First-principles data

formula	symmetry	functional	Stokes shift ΔS for Ce³⁺ ions [eV]
Ca6HfO8	Fm-3m	r²SCAN+U ΔSCF	0.26